Calculations on the random-alloy phase of Cu1.75Ag0.25CdGeS4 (Pmn21, No. 31) with r²SCAN yield a mixing energy of 3.8 meV/atom, an interaction parameter of 0.137 eV per shared site, a density of 4.65 g/cm³ and a volume above Vegard's law of -0.1 %.
With r²SCAN, we obtain for the random-alloy phase of La1.5Gd0.5Sn2O7 (Fd-3m, No. 227) a mixing energy of 0.9 meV/atom, an interaction parameter of 0.025 eV per shared site, a net spin moment of 0.00 μB/atom, a density of 6.97 g/cm³ and a volume above Vegard's law of 0.0 %.
Calculations on the random-alloy phase of MnIr0.5Al0.5 (P4/mmm, No. 123) with r²SCAN yield a mixing energy of -44.6 meV/atom, an interaction parameter of -0.357 eV per shared site, a net spin moment of 0.00 μB/atom, a density of 9.82 g/cm³ and a volume above Vegard's law of 1.4 %.
Calculations on the random-alloy phase of Nb1.25W3.75Si3 (I4/mcm, No. 140) with r²SCAN yield a mixing energy of -10.8 meV/atom, an interaction parameter of -0.093 eV per shared site, a density of 12.6 g/cm³ and a volume above Vegard's law of -0.2 %.